Calculated properties

r2SCAN meta-GGA run on Y₅CoIn₂ (Pbam) finished: size of the In NMR quadrupolar coupling C_Q = 211 MHz, highest ν_NQR(In) = 35.2 MHz
r2SCAN+rVV10 run on BaSr3I8 (R-3m) finished: size of the Sr NMR quadrupolar coupling C_Q = 13.0 MHz, highest ν_NQR(Sr) = 2.15 MHz
r2SCAN meta-GGA run on TaMoCo₆ (P6̄m2) finished: size of the Mo NMR quadrupolar coupling C_Q = 2.00 MHz, highest ν_NQR(Mo) = 0.560 MHz
r2SCAN meta-GGA run on Zr6InAl (P4/mmm) finished: size of the Al NMR quadrupolar coupling C_Q = 0.742 MHz, highest ν_NQR(Al) = 0.223 MHz
r2SCAN meta-GGA run on BaPd2Ga (P63/mmc) finished: size of the Pd NMR quadrupolar coupling C_Q = 141 MHz, highest ν_NQR(Pd) = 42.3 MHz, EFG tensor eigenvalue V_zz for Ga = 9.55 ×10²¹ V/m², η of the EFG at Ga = 0.00, size of the Ga NMR quadrupolar coupling C_Q = 39.5 MHz, highest ν_NQR(Ga) = 19.7 MHz
r2SCAN meta-GGA run on BaAuAl2Si (I4mm) finished: size of the Al NMR quadrupolar coupling C_Q = 7.25 MHz, highest ν_NQR(Al) = 2.04 MHz, η of the EFG at Si = 0.00
r2SCAN+rVV10 run on Tl₂RaS₂ (R3̄m) finished: size of the S NMR quadrupolar coupling C_Q = 2.68 MHz, highest ν_NQR(S) = 1.34 MHz
r2SCAN meta-GGA run on K₂LiVO₄ (C2/m) finished: size of the V NMR quadrupolar coupling C_Q = 0.599 MHz, highest ν_NQR(V) = 0.118 MHz
r2SCAN+U run on Ag₂PbMnF₈ (P2/m) finished: size of the Mn NMR quadrupolar coupling C_Q = 21.2 MHz, highest ν_NQR(Mn) = 6.02 MHz
r2SCAN+U+rVV10 run on CrGe₂F₆ (C2/c) finished: size of the Ge NMR quadrupolar coupling C_Q = 92.9 MHz, highest ν_NQR(Ge) = 15.0 MHz
r2SCAN meta-GGA run on BaAu₁₁Zn (C2/m) finished: size of the Zn NMR quadrupolar coupling C_Q = 20.7 MHz, highest ν_NQR(Zn) = 6.05 MHz
r2SCAN meta-GGA run on HfZrO (P2₁/c) finished: size of the Zr NMR quadrupolar coupling C_Q = 14.3 MHz, highest ν_NQR(Zr) = 4.02 MHz, EFG tensor eigenvalue V_zz for O = -1.11 ×10²¹ V/m², η of the EFG at O = 0.72, size of the O NMR quadrupolar coupling C_Q = 0.684 MHz, highest ν_NQR(O) = 0.190 MHz
r2SCAN+rVV10 run on KSrAs (Pnma) finished: size of the Sr NMR quadrupolar coupling C_Q = 23.4 MHz, highest ν_NQR(Sr) = 3.84 MHz, EFG tensor eigenvalue V_zz for As = 1.85 ×10²¹ V/m², η of the EFG at As = 0.30, size of the As NMR quadrupolar coupling C_Q = 13.9 MHz, highest ν_NQR(As) = 7.08 MHz
r2SCAN meta-GGA run on LaCu₃Al₂ (Cmcm) finished: size of the Al NMR quadrupolar coupling C_Q = 2.53 MHz, highest ν_NQR(Al) = 0.725 MHz
r2SCAN meta-GGA run on BaAg₁₀In₂ (Fmmm) finished: size of the In NMR quadrupolar coupling C_Q = 70.8 MHz, highest ν_NQR(In) = 11.2 MHz
r2SCAN meta-GGA run on Cu₂HfIn (P6₃/mmc) finished: size of the Hf NMR quadrupolar coupling C_Q = 475 MHz, highest ν_NQR(Hf) = 102 MHz, EFG tensor eigenvalue V_zz for In = 13.3 ×10²¹ V/m², η of the EFG at In = 0.00, size of the In NMR quadrupolar coupling C_Q = 248 MHz, highest ν_NQR(In) = 41.4 MHz